Calculated properties

Task: estimate the r2SCAN+rVV10 result for TbScS3 in Pnma.
Answer: cell volume V (20 atoms) 421.6 Å³

Task: estimate the PET-MAD-S 1.6 (machine-learned potential) result for KNa2H2F in Amm2.
Answer: cell volume V 383.2 Å³ and number of atoms in the cell 24

Task: estimate the GGA-PBE result for Co8FeNb3 in No. 186.
Answer: cell volume V (24 atoms) 298.3 Å³

Task: estimate the GGA-PBEsol result for AuBa2Bi in No. 225.
Answer: cell volume V 550.4 Å³ and number of atoms in the cell 16